formula, symmetry, method, energy of mixing from Tl3VS4 and Tl3VSe4 in the I-43m structure [meV/atom]
rhombohedral Tl3VSe3S, #160, HSE, -1.643